According to r2SCAN meta-GGA, ErSi in No. 62 has a number of electrons in occupied 5d states per Er atom of 2.2, an Er 5d-band center vs. E_F (occupied states) of -2.27 eV, a number of electrons in occupied 3p states per Si atom of 2.9 and a Si 3p-band center vs. E_F (occupied states) of -3.17 eV. At the r2SCAN meta-GGA level, Cu3AuZn3 in No. 2 shows a bandgap calculated with spin–orbit coupling (SOC) of 0.00 eV. At the r2SCAN meta-GGA level, HfTi2N(100) surface in No. 65 (HfTi2N-terminated, with HfTi2N beneath) shows an outward displacement of the outermost Ti atoms relative to the slab centre of -0.03 Å, an outward displacement of the outermost Hf atoms relative to the slab centre of -0.11 Å and an outward displacement of the outermost N atoms relative to the slab centre of 0.10 Å. According to r2SCAN+rVV10 with HSE06 band edges, tetragonal TeO2 (101) contacted by hexagonal WC (10-10) (remark: this method failed a lab check: a barrier's change between two metals on one substrate) has an n-SBH of 1.93 eV and a p-SBH of 2.20 eV. At the HSE06 hybrid DFT level, a vanadium dopant on a scandium site in BaSc2Si3O10 in No. 11 shows a double donor level (2+/1+) above E_v of 0.69 eV, a double donor level (2+/1+) below E_c of 6.14 eV, a donor level (1+/0) above E_v of 1.99 eV, a donor ionization energy (1+/0) of 4.85 eV, an acceptor ionization energy (0/1-) of 4.37 eV and an acceptor level (0/1-) below E_c of 2.47 eV. According to r2SCAN meta-GGA, Pt2In3Al in Ibam has a net magnetic moment μ of 0.00 μB/atom. At the r2SCAN meta-GGA level, CaAl2ThO6 in No. 11 shows a shear modulus μ of 121 GPa and an elastic modulus of 301 GPa. At the r2SCAN meta-GGA level, Sr2NiSi3 in No. 69 shows a λ_dip (reflectance) of 480 nm and a R_min at the reflectivity dip of 33 %. At the r2SCAN shifted to the HSE06 gap level, monoclinic Pm2O3 shows a n(0) of 2.01, an ion-clamped dielectric constant of 4.02, a refractive index at 589 nm of 2.04, an optical anisotropy Δn in the long-wavelength limit of 0.044, a birefringence at 589 nm of 0.047 and an Abbe number of 40. At the DFT (PBEsol) level, Mg3RhCu2 in No. 123 (remark: without LO-TO splitting) shows a highest Γ-point phonon frequency of 320 cm^-1. At the r2SCAN meta-GGA level, MnNi7 in No. 225 shows a CIELAB lightness L* of 83, a CIELAB a* (+ red, − green) of 0.00, a CIE 1976 b* coordinate of 2 and a CIELAB chroma of 2. According to HSE06 with spin-orbit coupling where it matters, at 300 K, Mg2Si2AsP3 in No. 5 has a conduction-band DOS effective mass from HSE06 of 0.34 m_e. According to G0W0 from r2SCAN, AgAlSeS in I212121 (start: r²SCAN, carriers: holes) has a minimum directional hole effective mass (G₀W₀) of 1.14 m_e, a G₀W₀ quasiparticle hole mass in the direction of largest mass of 1.46 m_e, an assured G0W0 hole DOS effective mass of 1.36 m_e, a p-type Fermi surface complexity factor N_v*K* from G0W0 of 1.3 and an assured hole Fermi-surface complexity factor N_v*K* at the G₀W₀ level of 1.1. According to r2SCAN+rVV10, C12H12Cl4Cu2N6(001) surface in No. 15 (H-terminated, with CH, H (out of CuH), C (out of C2H), C, Cl, N, C (out of CCl), CH (out of C2H), Cu (out of CuH), C and NH2Cl beneath) has an outward displacement of the outermost H atoms relative to the slab centre of 0.21 Å. At the r2SCAN+rVV10 level, BaIn2ThBr8 in Pmmm shows a number of electrons in occupied 5p states per Ba atom of 6.0, a Ba 5p-band center vs. VBM (occupied states) of -12.55 eV, a number of electrons in occupied 5s states per In atom of 1.9, an In 5s-band center vs. VBM (occupied states) of -2.36 eV, a number of electrons in occupied 5p states per In atom of 0.8 and a number of electrons in occupied 6d states per Th atom of 2.0. At the r2SCAN+U level, Fe2MoO4 in No. 12 shows a square root of the per-axis mean-square displacement (MSD) of Fe at 298 K of 0.070 Å, a square root of the per-axis mean-square displacement (MSD) of Mo at 298 K of 0.062 Å and a square root of the per-axis mean-square displacement (MSD) of O at 298 K of 0.077 Å. At the r2SCAN+rVV10 level, orthorhombic Sc2Se3 (001) covered by cuprite Cu2O (110) shows a W_sep of 1.31 J/m^2, a shortest nearest-neighbor distance across the interface of 2.03 Å and an interfacial dipole shift of -0.32 eV. At the r2SCAN+U level, Cu2V6O15 in P-1 shows a Fermi-level density of states of 0.14 per eV per atom. According to r2SCAN meta-GGA, FePt2Ni in No. 123 (+1% [100] uniaxial strain) has a theoretical bandgap energy of 0.00 eV. According to r2SCAN+rVV10, cubic LaNi2 (110) covered by bcc Na (110) has a W_sep of 0.988 J/m^2, a shortest nearest-neighbor distance across the interface of 2.89 Å and a work function difference (Na minus LaNi2) of 0.307 eV. According to r2SCAN+rVV10, CsAgS in No. 63 has an energy above hull (E_hull) of 0.0 meV per atom, an atomization energy per atom of 3.15 eV per atom and a ρ of 4.71 g/cm3. At the r2SCAN meta-GGA level, In migration by the vacancy mechanism in Al in Fm-3m (fcc, on Al's site, paired with a vacancy of Al) shows a ΔE_m for 3D migration of 0.87 eV, a highest transition state energy for dopant hopping of 0.40 eV, an activation energy of diffusion of 1.40 eV, a vacancy formation energy (VFE) of 0.79 eV and a solute–vacancy binding energy E_b (E_b > 0 for attraction) of 0.26 eV. Measurements on Al (phase not stated) find an activation energy of diffusion of 27.6 kcal/mol, or 1.2 eV (polycrystal, for In, 673 to 873 K, radioactive tracer). According to r2SCAN meta-GGA, ScMgCu2 in No. 123 has a zz component of the Sc electric-field-gradient tensor in its principal axis system of -0.31 ×10²¹ V/m², an EFG asymmetry (Sc) of 0.00, a Sc quadrupolar coupling magnitude of 1.66 MHz, a highest NQR transition frequency for Sc of 0.356 MHz, a zz component of the Mg electric-field-gradient tensor in its principal axis system of -0.59 ×10²¹ V/m² and an EFG asymmetry (Mg) of 0.00. According to r2SCAN with HSE06 band edges, a vacant magnesium site in ordered Mg0.75Hg0.25O in No. 65 (Wyckoff 4f, x = 0.25, y = 0.25, z = 0.5) (remark: further charges may be stable) has a number of unpaired spins in charge state -1 of 1 and a number of unpaired spins in charge state -2 of 0.00. At the r2SCAN meta-GGA level, Rh2Ti3Se7S in No. 8 shows a ρ of 5.81 g/cm3, an E_hull (compound itself excluded from the hull) of 16 meV per atom and an atomization energy per atom of 4.56 eV per atom. At the r2SCAN and r2SCAN+rVV10 level, DySBr in No. 59 shows a static k value of 10.0. According to SG4, Sr6SnSiNF in No. 216 has a min. optical phonon freq. at Γ (imag. as negative) of -36.59 cm^-1. At the r2SCAN+rVV10 level, Cm2Se2S in No. 63 shows an energy above hull (E_hull) of 14 meV per atom, an atomization energy per atom of 5.48 eV per atom, a ρ of 8.80 g/cm3, a net magnetic moment of 0.00 μB per formula unit and a formation energy per atom including spin-orbit coupling of -2.104 eV per atom. At the r2SCAN meta-GGA level, LaRh3GeB in Cmcm shows an average interband contribution to Im(ε) in the 800–2500 nm range of 25. At the r2SCAN meta-GGA level, vanadium (V, which isn't a vacancy) on Si's site next to a vacancy of Si in 4H-SiC in P63mc (remark: V_Si–v_Si can rearrange into a lower defect) shows a double acceptor level (1-/2-) above E_v of 1.95 eV and a triple acceptor level (2-/3-) above E_v of 2.37 eV. According to r2SCAN+rVV10 with HSE06 band edges, Cl on O's site in AuSeO3 in P-1 (site 2i at 0.39 0.06 0.82, in equilibrium with the phases into which the crystal would decompose) (remark: further charges may be stable) has a defect formation energy E^f for a mid-gap Fermi level of 2.11 eV. At the r2SCAN with HSE06 band edges level, a vacant cadmium site in MgCd2S3 in No. 44 (growth conditions most conducive to defect formation) (remark: further charges may be stable) shows a defect formation energy E^f for a mid-gap Fermi level of 2.26 eV.